Computed values

BiGaIn<sub>4</sub>N<sub>4</sub> [R3m, no. 160]; DFT-PBEsol; unit cell volume (hexagonal axes) 548.0 Å³; number of atoms in the cell 30